Calculations on InAg2NaF6 [P2_1/c] with r2SCAN shifted to the HSE06 gap yield a refractive index at long wavelengths of 1.57, an electronic permittivity of 2.46, a refractive index at 589 nm of 1.58, a birefringence at long wavelengths of 0.004, a birefringence at 589 nm of 0.005 and a Abbe number of 52. With r2SCAN+rVV10 shifted to the HSE06 gap, we obtain for KNaGa2I4 [P2/m] a refractive index at long wavelengths of 2.17, an electronic permittivity of 4.69, a refractive index at 589 nm of 2.29, a birefringence at long wavelengths of 0.020, a birefringence at 589 nm of 0.027 and a Abbe number of 13. Calculations on Fr3TeF8 [I-42m] with r2SCAN shifted to the HSE06 gap yield a refractive index at long wavelengths of 1.71, an electronic permittivity of 2.93, a refractive index at 589 nm of 1.54, a birefringence at long wavelengths of 0.052, a birefringence at 589 nm of 0.045 and an onset of direct absorption at 1 per μm of 1.50 eV. With r2SCAN shifted to the HSE06 gap, we obtain for HgKRbF6 [P3m1] a refractive index at long wavelengths of 1.80, an electronic permittivity of 3.25, a refractive index at 589 nm of 1.96, a birefringence at long wavelengths of 0.166, a birefringence at 589 nm of 0.308 and an onset of direct absorption at 1 per μm of 2.51 eV. Calculations on CdHoCsTe3 [Cmcm] with r2SCAN+rVV10 shifted to the HSE06 gap yield a refractive index at long wavelengths of 2.53, an electronic permittivity of 6.42, a refractive index at 589 nm of 2.80, a birefringence at long wavelengths of 0.170, a birefringence at 589 nm of 0.258 and an onset of direct absorption at 1 per μm of 2.35 eV. With r2SCAN shifted to the HSE06 gap, we obtain for TiCaSi2O7 [C2] a refractive index at long wavelengths of 1.84, an electronic permittivity of 3.39, a refractive index at 589 nm of 1.88, a birefringence at long wavelengths of 0.047, a birefringence at 589 nm of 0.051 and a Abbe number of 32. With r2SCAN+rVV10 shifted to the HSE06 gap, we obtain for ordered InAs0.25P0.75 [P-43m] a refractive index at long wavelengths of 3.11, an electronic permittivity of 9.67, a refractive index at 589 nm of 3.49, an onset of direct absorption at 1 per μm of 1.19 eV, a calculated onset above band gap of 0.04 eV and an onset of direct absorption at 10 per μm of 2.51 eV. With r2SCAN+U shifted to the HSE06 gap, we obtain for KBe2VF8 [R-3] a refractive index at long wavelengths of 1.41, an electronic permittivity of 1.99, a refractive index at 589 nm of 1.42, a birefringence at long wavelengths of 0.003, a birefringence at 589 nm of 0.004 and a Abbe number of 85. Calculations on Fe3BO6 [Pnma] with r2SCAN+U shifted to the HSE06 gap yield a refractive index at long wavelengths of 2.17, an electronic permittivity of 4.72, a refractive index at 589 nm of 2.28, a birefringence at long wavelengths of 0.055, a birefringence at 589 nm of 0.069 and a Abbe number of 14. Calculations on Mg2SeS [R-3m] with r2SCAN shifted to the HSE06 gap yield a refractive index at long wavelengths of 2.32, an electronic permittivity of 5.39, a refractive index at 589 nm of 2.41, a birefringence at long wavelengths of 0.002, a birefringence at 589 nm of 0.003 and a Abbe number of 21. With r2SCAN+rVV10 shifted to the HSE06 gap, we obtain for C6H24Cl6N3Sb [P-1] a refractive index at long wavelengths of 1.71, an electronic permittivity of 2.93, a refractive index at 589 nm of 1.75, a birefringence at long wavelengths of 0.059, a birefringence at 589 nm of 0.070 and a Abbe number of 28. Calculations on NaGe2VO6 [C2/c] with r2SCAN+U shifted to the HSE06 gap yield a refractive index at long wavelengths of 1.81, an electronic permittivity of 3.27, a refractive index at 589 nm of 1.84, a birefringence at long wavelengths of 0.075, a birefringence at 589 nm of 0.084 and a Abbe number of 40. Calculations on C16H12Cl2N4Zn [P-1] with r2SCAN+rVV10 shifted to the HSE06 gap yield a refractive index at long wavelengths of 1.88, an electronic permittivity of 3.54, a refractive index at 589 nm of 1.97, a birefringence at long wavelengths of 0.285, a birefringence at 589 nm of 0.342 and a Abbe number of 11. With r2SCAN shifted to the HSE06 gap, we obtain for IrTiSrO6 [P312] a refractive index at long wavelengths of 2.37, an electronic permittivity of 5.59, a refractive index at 589 nm of 2.83, a birefringence at long wavelengths of 0.308, a birefringence at 589 nm of 0.697 and an onset of direct absorption at 1 per μm of 2.17 eV. With r2SCAN shifted to the HSE06 gap, we obtain for RhTl2F5 [C2/c] a refractive index at long wavelengths of 1.89, an electronic permittivity of 3.59, a refractive index at 589 nm of 1.96, a birefringence at long wavelengths of 0.086, a birefringence at 589 nm of 0.130 and a Abbe number of 18. With r2SCAN shifted to the HSE06 gap, we obtain for Ag3SBr (silver sulfide bromide) [Cmcm] a refractive index at long wavelengths of 2.47, an electronic permittivity of 6.12, a refractive index at 589 nm of 2.62, a birefringence at long wavelengths of 0.067, a birefringence at 589 nm of 0.059 and an onset of direct absorption at 1 per μm of 1.53 eV. With r2SCAN+rVV10 shifted to the HSE06 gap, we obtain for C11H18N2O3S2 [P-1] a refractive index at long wavelengths of 1.72, an electronic permittivity of 2.97, a refractive index at 589 nm of 1.76, a birefringence at long wavelengths of 0.234, a birefringence at 589 nm of 0.265 and a Abbe number of 30. With r2SCAN shifted to the HSE06 gap, we obtain for K3Li2ZnF8 [C2/m] a refractive index at long wavelengths of 1.46, an electronic permittivity of 2.12, a refractive index at 589 nm of 1.53, a birefringence at long wavelengths of 0.199, a birefringence at 589 nm of 0.372 and an onset of direct absorption at 1 per μm of 2.59 eV. Calculations on TaSrRbS4 [P2_1/m] with r2SCAN+rVV10 shifted to the HSE06 gap yield a refractive index at long wavelengths of 2.13, an electronic permittivity of 4.52, a refractive index at 589 nm of 2.23, a birefringence at long wavelengths of 0.060, a birefringence at 589 nm of 0.073 and a Abbe number of 14. Calculations on WCu6SiS8 [P6_3mc] with r2SCAN shifted to the HSE06 gap yield a refractive index at long wavelengths of 2.65, an electronic permittivity of 7.02, a refractive index at 589 nm of 2.96, a birefringence at long wavelengths of 0.010, a birefringence at 589 nm of 0.003 and an onset of direct absorption at 1 per μm of 2.29 eV. Calculations on TbBr2Cl [C2/m] with r2SCAN+rVV10 shifted to the HSE06 gap yield a refractive index at long wavelengths of 1.82, an electronic permittivity of 3.31, a refractive index at 589 nm of 1.86, a birefringence at long wavelengths of 0.051, a birefringence at 589 nm of 0.058 and a Abbe number of 30. With r2SCAN+rVV10 shifted to the HSE06 gap, we obtain for LiPF [P-3m1] a refractive index at long wavelengths of 2.26, an electronic permittivity of 5.09, a refractive index at 589 nm of 2.40, a birefringence at long wavelengths of 0.524, a birefringence at 589 nm of 0.666 and a Abbe number of 10. With r2SCAN+rVV10 shifted to the HSE06 gap, we obtain for CsCdCmSe3 [Cmcm] a refractive index at long wavelengths of 2.34, an electronic permittivity of 5.50, a refractive index at 589 nm of 2.50, a birefringence at long wavelengths of 0.129, a birefringence at 589 nm of 0.169 and a Abbe number of 11. With r2SCAN shifted to the HSE06 gap, we obtain for PuNpCsO6 [C2/m] a refractive index at long wavelengths of 2.12, an electronic permittivity of 4.50, a refractive index at 589 nm of 2.25, a birefringence at long wavelengths of 0.174, a birefringence at 589 nm of 0.270 and an onset of direct absorption at 1 per μm of 2.62 eV. Calculations on C12H17Cl3N2Pd [P-1] with r2SCAN+rVV10 shifted to the HSE06 gap yield a refractive index at long wavelengths of 1.81, an electronic permittivity of 3.26, a refractive index at 589 nm of 1.86, a birefringence at long wavelengths of 0.233, a birefringence at 589 nm of 0.276 and a Abbe number of 20. With r2SCAN shifted to the HSE06 gap, we obtain for LaAgZnF6 [P42nm] a refractive index at long wavelengths of 1.53, an electronic permittivity of 2.35, a refractive index at 589 nm of 1.55, a birefringence at long wavelengths of 0.030, a birefringence at 589 nm of 0.031 and a Abbe number of 67. Calculations on PuMnRbS3 [Cmcm] with r2SCAN+rVV10 shifted to the HSE06 gap yield a refractive index at long wavelengths of 2.22, an electronic permittivity of 4.93, a refractive index at 589 nm of 2.41, a birefringence at long wavelengths of 0.292, a birefringence at 589 nm of 0.463 and an onset of direct absorption at 1 per μm of 2.32 eV. Calculations on NbZrBi3O9 [P2_1] with r2SCAN shifted to the HSE06 gap with spin–orbit coupling yield a refractive index at long wavelengths of 2.33, an electronic permittivity of 5.44, a refractive index at 589 nm of 2.42, a birefringence at long wavelengths of 0.052, a birefringence at 589 nm of 0.060 and a Abbe number of 20. With r2SCAN+U shifted to the HSE06 gap, we obtain for Cr2WF8 [P-1] a refractive index at long wavelengths of 1.63, an electronic permittivity of 2.66, a refractive index at 589 nm of 1.69, a birefringence at long wavelengths of 0.072, a birefringence at 589 nm of 0.166 and an onset of direct absorption at 1 per μm of 2.28 eV. Calculations on CuAg3Li3F8 [C2/m] with r2SCAN shifted to the HSE06 gap yield a refractive index at long wavelengths of 1.63, an electronic permittivity of 2.64, a refractive index at 589 nm of 1.64, a birefringence at long wavelengths of 0.021, a birefringence at 589 nm of 0.022 and a Abbe number of 46. With r2SCAN+rVV10 shifted to the HSE06 gap, we obtain for C11H8BrNO3 [P-1] a refractive index at long wavelengths of 1.94, an electronic permittivity of 3.77, a refractive index at 589 nm of 2.15, a birefringence at long wavelengths of 0.877, a birefringence at 589 nm of 1.283 and an onset of direct absorption at 1 per μm of 2.60 eV. With r2SCAN shifted to the HSE06 gap, we obtain for Ag2NaCs3F9 [P-3m1] a refractive index at long wavelengths of 2.59, an electronic permittivity of 6.72, a refractive index at 589 nm of 2.17, a birefringence at long wavelengths of 0.780, a birefringence at 589 nm of 3.375 and an onset of direct absorption at 1 per μm of 1.08 eV.